First-principles data

When RuIrGa$_2$ (space group Fm$\bar{3}$m) is calculated with LDA (remark: doubtful), the average Fermi velocity is 7.303 10⁵ m/s.
When Y$_2$ZnSi (space group P4/mmm) (on the lattice of La2ZnSi) is calculated with LDA, the average Fermi velocity is 3.540 10⁵ m/s.
When BaRuTe (space group P$\bar{6}$m2) is calculated with optB86b-vdW (remark: doubtful), the average Fermi velocity is 2.749 10⁵ m/s.
We ran WC on BaSbAs (space group P3m1) (remark: doubtful) and found that its average Fermi velocity is 6.197 10⁵ m/s.
When PdCuGa$_2$ (space group P4/mmm) (on the lattice of PdCuAl2) is calculated with optB88-vdW (remark: doubtful), the average Fermi velocity is 10.09 10⁵ m/s.
When L12 VRh$_3$ (+0.8% biaxial strain in the (001) plane) is calculated with r2SCAN+rVV10, the average Fermi velocity is 5.061 10⁵ m/s, the strain energy E$_s$ is 2.427 meV/atom and the mean in-plane stress (negative in compression) is 3.672 GPa.
When Ti3In (space group Pm-3m) is calculated with vdW-DF (remark: doubtful), the average Fermi velocity is 1.950 10⁵ m/s.
When CrSe (space group P63/mmc) is calculated with PBEsol (remark: doubtful), the average Fermi velocity is 3.525 10⁵ m/s.